{"formula": "magnesium iridium hydride Mg₂IrH₂", "sg": "Cmmm", "xc": "anisotropic Eliashberg theory in r2SCAN", "r2SCAN superconducting critical temperature from the anisotropic Eliashberg equations [K]": 0.3}
{"formula": "potassium tungsten oxide KW₂O₆", "sg": "Fm3̄m", "xc": "anisotropic Eliashberg theory in r2SCAN", "r2SCAN superconducting critical temperature from the anisotropic Eliashberg equations [K]": 0.0}